Simulation summary

Mg4NiPb [P4/nbm] by r2SCAN -> volume of the conventional unit cell (Z = 2) 247.1 Å³
Sr3IrSn3 [C2/m] by r2SCAN -> volume of the conventional unit cell 847.6 Å³, number of formula units Z 4
rock-salt ScP [Fm-3m] by PBE -> volume of the conventional unit cell 150.2 Å³, number of formula units Z 4
Y7Ta9O33 [Cm] by HSE06 -> volume of the conventional unit cell 1278 Å³, number of atoms in the cell 98